{"formula": "Al1 Fe1 O3", "sg": "R-3", "xc": "r2SCAN+U", "shear modulus [GPa]": 118, "Young's modulus [GPa]": 303}